DFT results

Al5P2As2Sb (I-4m2), with the lattice vectors of Ga5P2As2Sb by DFT-LDA → calculated E_gap 0.78 eV
Cu2ZnSiSe4 (I-42m) by DFT (r2SCAN) → valence-band separation Ev1 − Ev2 0.00 eV
TbMnSi (Pnma) by DFT (r2SCAN) → single-crystal elastic constant C11 172 GPa, single-crystal elastic constant C12 48.7 GPa, single-crystal elastic constant C13 49.0 GPa, single-crystal elastic constant C22 169 GPa, single-crystal elastic constant C23 62.8 GPa, single-crystal elastic constant C33 111 GPa
Be11Si7O22N2 (P1) by DFT (r2SCAN) → formation energy per atom -2.84 eV atom⁻¹
BaIn (Pmma) by DFT (r2SCAN) → density of electronic states at εF 0.44 per eV per atom
P6/mmm YSi2(11-20)/I-42d AgInS2(101) by r2SCAN+rVV10 → shortest interatomic distance across the interface 2.30 Å, interface dipole potential step ΔV -1.02 eV
W5Ge3 (I4/mcm), (001) biaxial strain, ε = -2% by DFT (r2SCAN) → lattice parameter along the a axis 9.630 Å, c-axis lattice parameter 5.129 Å, ρ 15.88 g/cm^3, mean NN distance 2.541 Å, shortest Ge–X distance (X in the first shell) 2.533 Å, longest center-to-vertex distance in the Ge coordination polyhedron 2.898 Å; vs expt.: W5Ge3 (D8m W5Si3-type, I4/mcm): a = 9.81, c = 4.92 Å (high-pressure synthesised phase)
Fe10ZnAl5 (I422) by DFT (r2SCAN) → maximum spin moment within an atomic sphere 2.74 μB, energy difference E_non-AM − EAM between the most stable non-altermagnetic and altermagnetic orders -231 meV per magnetic atom
GdCrPoO6 (P-31c) by DFT (r2SCAN) → ab-plane hole mass 2.4 m₀, hole effective mass along the c axis 7.8 m₀
(001)-oriented LaPd2Au surface (Pmma), 20.5 Å slab by hybrid DFT (HSE06) → vacuum work function 3.79 eV
Zr3Pd3Zn2 (P63/mcm) by DFT (r2SCAN) → unscreened Drude plasma energy 3.31 eV, unscreened plasma energy (minimum over polarisation directions) 2.88 eV, energy of the lowest-lying plasmon 13.00 eV, solar absorptance at zero transmittance 41 %, visible transmittance T_vis at a film thickness of 10 nm 20 %, spectral extent of optical hyperbolicity 0.00 eV
Ag3Au2Zn2 (Immm) by DFT (r2SCAN) → R at λ = 450 nm 62 %, R at λ = 550 nm 80 %, R at λ = 633 nm 79 %, R at λ = 650 nm 81 %
C8O4Se2 (Pnnm), at a pressure of 2 GPa by N12 → calculated Eg (direct) 1.168 eV
YF3 (Pm-3m) by hybrid DFT (HSE06) → calculated E_gap 9.26 eV
CaGaAl (Pnma) by DFT (r2SCAN) → unscreened Drude plasma energy 2.87 eV, unscreened plasma energy (minimum over polarisation directions) 2.09 eV, energy of the lowest-lying plasmon 13.19 eV, solar absorptance at zero transmittance 43 %, visible transmittance T_vis at a film thickness of 10 nm 14 %, spectral extent of optical hyperbolicity 0.00 eV
MgCd2S3 (Imm2), Mg_{Cd} center, at the defect's most favorable μ limit by r2SCAN with HSE06 band edges → formation energy at the VBM for charge state +2 0.69 eV, formation energy at the VBM for charge state 0 0.03 eV